Calculated properties

formula; space group; functional; minimum Fe–Cl interatomic distance [Å]; minimum Cs–Cl interatomic distance [Å]
Cl9Cs3Fe2; P63/mmc, #194; r2SCAN+U+rVV10; 2.29; 3.58